Simulation summary

Compound, Symmetry, Method, Result
chalcopyrite ZnSiP2, I-42d, WC, conventional cell volume (Z = 4) 304.8 Å³
Sr₄ScO₅, "I4/m, No. 87", DFT (r2SCAN), conventional cell volume 365.6 Å³; number of formula units Z 2
RbNaCoO₃, "Cmcm, No. 63", r2SCAN+U, unit-cell volume 339.4 Å³; number of atoms in the cell 24
Pb5STe4, R-3m, DFT (r2SCAN), unit-cell volume (hexagonal axes) 991.9 Å³; number of formula units Z 3; volume per atom 33.06 Å³